Simulation summary

With r²SCAN+U, we obtain for YCo₄Au₃O₁₂ (Im3̄, no. 204) a magnetic moment of 0.00 μB/atom.
Calculations on MgSb₂ (I4₁22, no. 98) with r²SCANh yield a magnetic moment of 0.00 μB/atom.
Calculations on SrCaNp2O8 (P2/c) with DFT (r2SCAN) yield a magnetic moment of 0.00 μB/atom.
Calculations on Sr₃Ti₄Si₁₆N₂₈ (P4̄3m, no. 215) with DFT (r2SCAN) (remark: the magnetic order is undecided) yield a magnetic moment of 0.04 μB/atom.